When Na3Pd5F12 (C2/m) is calculated with DFT (r2SCAN), the spin polarisation of current is -100 %.

We ran DFT (r2SCAN) on K2YbHgF6 (No. 5) and found that its spin polarisation of current is 76 %.